{"formula": "Mg3YFeZn", "sg": "#65", "xc": "PBE", "cell volume (48 atoms) [Å³]": 984.0}
{"formula": "WPtTe4", "sg": "P2/m", "xc": "r2SCAN+rVV10", "cell volume (Z = 1) [Å³]": 157.6}
{"formula": "Ca8MgN4", "sg": "#87", "xc": "r²SCAN", "cell volume [Å³]": 578.0, "number of formula units Z": 2}
{"formula": "TiNb2CN2", "sg": "#8", "xc": "HSE06", "cell volume (Z = 2) [Å³]": 127.0}
{"formula": "SnIn2Te4", "sg": "#119", "xc": "PBEsol", "cell volume [Å³]": 436.2, "number of formula units Z": 2}
{"formula": "Ga2SiAsSe2", "sg": "#156", "xc": "r2SCAN+rVV10", "cell volume (12 atoms) [Å³]": 287.2}
{"formula": "TaCr2S6", "sg": "#162", "xc": "SCAN+rVV10", "cell volume (9 atoms) [Å³]": 168.9}
{"formula": "Cs6CdF8", "sg": "#148", "xc": "r²SCAN", "cell volume (hexagonal axes, 45 atoms) [Å³]": 1084}
{"formula": "Hf2Mn3Fe", "sg": "#166", "xc": "SevenNet-l3i5 (machine-learned potential)", "cell volume (hexagonal axes, 18 atoms) [Å³]": 258.0}
{"formula": "Heusler Ni2ZrGa", "xc": "r²SCAN", "cell volume [Å³]": 222.7, "number of formula units Z": 4, "volume per atom [Å³]": 13.92}
{"formula": "PbAuInO5", "sg": "#90", "xc": "r2SCAN+rVV10", "cell volume (Z = 4) [Å³]": 385.9}
{"formula": "WSeO6", "sg": "Pmm2", "xc": "PBEsol", "cell volume (Z = 1) [Å³]": 107.2}
{"formula": "YCu2ScTe4", "sg": "#10", "xc": "r²SCAN", "cell volume (8 atoms) [Å³]": 218.6}
{"formula": "Zr3Ru3As2P", "sg": "#189", "xc": "r²SCAN", "cell volume [Å³]": 143.9, "number of atoms in the cell": 9}
{"formula": "AgGa3As2Se2", "sg": "#115", "xc": "r²SCAN", "cell volume (Z = 1) [Å³]": 190.9, "volume per atom [Å³]": 23.86}
{"formula": "FeNi8", "sg": "Cmmm", "xc": "r²SCAN", "cell volume (36 atoms) [Å³]": 384.1}